First-principles data

| Compound | Space group | Method | Result |
|---|---|---|---|
| Li2SrNiCuN2 | Amm2 | r²SCAN | unit-cell volume 190.1 Å³; number of atoms in the cell 14; volume per atom 13.58 Å³ |
| Lu-Cu-Li compound LuCu2Li | Fm-3m | PBE+D3(BJ) | unit-cell volume 258.0 Å³; number of atoms in the cell 16 |
| Sm | P63/mmc | GGA-PBE | unit-cell volume (2 atoms) 77.17 Å³ |
| calcium hafnium nitride CaHfN2 | R-3m | r2SCAN+D3(BJ) | unit-cell volume (hexagonal axes, Z = 3) 154.2 Å³ |
| Mg3PN3 | P63/mmc | PET-OMat-S (machine-learned potential) | unit-cell volume (Z = 2) 188.8 Å³ |
| Sr2ZrHfO6 | P4mm | SevenNet-l3i5 (machine-learned potential) | unit-cell volume (10 atoms) 145.6 Å³; volume per atom 14.56 Å³ |
| Li3V3ZnO8 | C2/m | PBE+U | unit-cell volume (30 atoms) 297.0 Å³; volume per atom 9.900 Å³ |
| Ti6C3O2 | C2/m | r²SCAN | unit-cell volume 237.1 Å³; number of atoms in the cell 22 |
| CoPS3 | C2/m | rev-vdW-DF2 | unit-cell volume (20 atoms) 345.9 Å³; volume per atom 17.29 Å³ |
| strontium palladium copper phosphide Sr2PdCuP2 | P-6m2 | HSE | unit-cell volume 129.0 Å³; number of formula units Z 1 |
| Mg3Ti4Al | P4/mmm | r²SCAN | unit-cell volume (8 atoms) 144.0 Å³; volume per atom 18.01 Å³ |
| RhSBr | Pmmn | rev-vdW-DF2 | unit-cell volume (Z = 2) 131.8 Å³ |